[PET-OMat-S (machine-learned potential)] Y2Sc2AlN5 in Cm, no. 8: volume of the conventional unit cell (20 atoms) = 249.6 Å³
[PBEsol] InGa6N7 in R3, no. 146: volume of the conventional unit cell (hexagonal axes, 42 atoms) = 499.5 Å³
[r2SCAN+D4] zinc-blende GaN in F-43m: volume of the conventional unit cell = 90.54 Å³, number of formula units Z = 4
[r2SCAN] C54 TiGe2 in Fddd, no. 70: volume of the conventional unit cell (Z = 8) = 379.7 Å³, volume per atom = 15.82 Å³
[PBEsol] CaRhN in P42/mmc, no. 131: volume of the conventional unit cell = 94.39 Å³, number of formula units Z = 2
[BEEF-vdW] Mg3ZnO4 in Imm2: volume of the conventional unit cell = 185.4 Å³, number of atoms in the cell = 16
[BLYP] rock-salt HfN in Fm-3m: volume of the conventional unit cell = 96.74 Å³, number of formula units Z = 4
[r2SCAN] Sr2Ir7In12 in P-6, no. 174: volume of the conventional unit cell = 443.1 Å³, number of formula units Z = 1
[LDA] Zn2AsBr in R3m: volume of the conventional unit cell (hexagonal axes, 12 atoms) = 284.0 Å³, volume per atom = 23.67 Å³
[r2SCAN] AmSiF7 in P21, no. 4: volume of the conventional unit cell (Z = 2) = 237.6 Å³
[r2SCAN] ZnSiSb2 in I-42d, no. 122: volume of the conventional unit cell (Z = 4) = 439.4 Å³
[r2SCAN] NaHf3P4 in R-3m, no. 166: volume of the conventional unit cell (hexagonal axes) = 476.9 Å³, number of atoms in the cell = 24
[r2SCAN] KMg2ScSe2S2 in P-3m1, no. 164: volume of the conventional unit cell = 197.5 Å³, number of formula units Z = 1
[BLYP] Na2Bi2O2SSe in P4mm: volume of the conventional unit cell (8 atoms) = 165.9 Å³
[LDA] TlPbGaCl6 in P3: volume of the conventional unit cell = 211.0 Å³, number of formula units Z = 1, volume per atom = 23.44 Å³
[MACE-MPA-0 (machine-learned potential)] In2GaP2As in P3m1: volume of the conventional unit cell (Z = 1) = 154.4 Å³
[r2SCAN+D3(BJ)] HfZrAu2Al2 in Amm2, no. 38: volume of the conventional unit cell = 218.3 Å³, number of formula units Z = 2
[LDA] Ru in Fm-3m, no. 225: volume of the conventional unit cell = 52.59 Å³, number of atoms in the cell = 4
[PBEsol] Cs4Cd2SeS3 in Cm, no. 8: volume of the conventional unit cell = 693.0 Å³, number of formula units Z = 2, volume per atom = 34.65 Å³
[PBEsol] NiCu2 in I4/mmm, no. 139: volume of the conventional unit cell = 66.16 Å³, number of atoms in the cell = 6
[rSCAN] TiP in Fm-3m, no. 225: volume of the conventional unit cell (Z = 4) = 123.0 Å³
[r2SCAN+rVV10] K7AsTeS in P63mc, no. 186: volume of the conventional unit cell = 761.6 Å³, number of formula units Z = 2
[r2SCAN+rVV10] CsPd2P2 in I4/mmm, no. 139: volume of the conventional unit cell = 236.3 Å³, number of formula units Z = 2
[r2SCAN] Sr2CaIr in Pnma: volume of the conventional unit cell (Z = 4) = 537.8 Å³
[HSE06] Cu5Zn2Al in I4/mmm: volume of the conventional unit cell (16 atoms) = 204.0 Å³
[PBEsol] CoGe in Pnma, no. 62: volume of the conventional unit cell = 101.5 Å³, number of atoms in the cell = 8
[LDA] Al2GaNb3N8 in Pm, no. 6: volume of the conventional unit cell = 192.8 Å³, number of atoms in the cell = 14
[MACE-MPA-0 (machine-learned potential)] MoSi3C4 in P3m1, no. 156: volume of the conventional unit cell (Z = 1) = 88.09 Å³, volume per atom = 11.01 Å³
[r2SCAN] Cu2Ga2O5 in P4/mmm: volume of the conventional unit cell (9 atoms) = 117.8 Å³
[PBEsol] CoRu2Fe in P4/mmm, no. 123: volume of the conventional unit cell = 46.84 Å³, number of atoms in the cell = 4
[SevenNet-l3i5 (machine-learned potential)] AgZn5Ga4 in R-3m, no. 166: volume of the conventional unit cell (hexagonal axes, Z = 3) = 511.1 Å³
[r2SCAN] TiMnCo2 in P4/mmm (remark: doubtful): volume of the conventional unit cell (Z = 1) = 50.00 Å³, volume per atom = 12.50 Å³